{"formula": "TlSb3F18", "sg": "P-3", "xc": "r2SCAN + spin-orbit coupling", "spin splitting of the valence band [meV]": 0.00, "linear-in-k valence-band spin-splitting parameter [eV Å]": 0.00, "spin-splitting energy ΔE (CB) [meV]": 0.00, "spin-splitting coefficient α_CB [eV Å]": 0.00}
{"formula": "a-PbO–ZnO–La₂O₃–TeO₂ (30.5 mol% PbO, 17.9 mol% ZnO, 5.3 mol% La₂O₃, 46.3 mol% TeO₂)", "xc": "r2SCAN+rVV10", "remark": "a learned potential made the glass", "harmonic heat capacity at 500 K [J/(g K)]": 0.347, "harmonic heat capacity at 600 K [J/(g K)]": 0.355}